Computed values

According to r2SCAN+U+rVV10, K2MnI4 (P21/m) has a maximum local magnetic moment of 4.50 μB, a saturation magnetization of 0.00 T and an E(lowest non-FM order) − E(FM) of -1 meV per magnetic atom.
According to PBE, Mn2LiF5 (#2) has a maximum local magnetic moment of 4.17 μB, a saturation magnetization of 0.00 T and an E(lowest non-FM order) − E(FM) of -37 meV per magnetic atom.
According to r2SCAN, MnMg2NCl3 (#156) has a maximum local magnetic moment of 3.54 μB, a saturation magnetization of 0.00 T, an absolute spin polarisation at the Fermi level of 0.0 % and an E(lowest non-FM order) − E(FM) of -494.4 meV per magnetic atom.
At the r2SCAN+U level, Mo3Ce2O10 (#139) shows a maximum local magnetic moment of 0.96 μB, a saturation magnetization of 0.00 T, an absolute spin polarisation at the Fermi level of 0.0 % and an E(lowest non-FM order) − E(FM) of -25 meV per magnetic atom.